DFT results

## Nb7Li2O11 (P-3m1)
r²SCAN results
ρ: 5.89 g/cc
E_compound − E_competing phases: 56 meV atom⁻¹
cohesive energy E_c: 6.47 eV per atom
DOS(E_F): 0.16 per eV per atom